Calculated properties

We ran r²SCAN+D3(BJ) on rhombohedral SnZrHfSe6 (R-3) (0% unlike-species pairs, R-3 ordering) and found that its energy difference ΔE with respect to the R3 ordered configuration is -18.66 meV per atom.